Simulation summary

formula  space group  method  result
In4SbAs2P  P-42m  GFN1-xTB (tight binding)  volume of the conventional unit cell 233.3 Å³; number of formula units Z 1
Nb6IrPt  Pm-3  DFT-r2SCAN  cell volume V (8 atoms) 137.3 Å³; volume per atom 17.16 Å³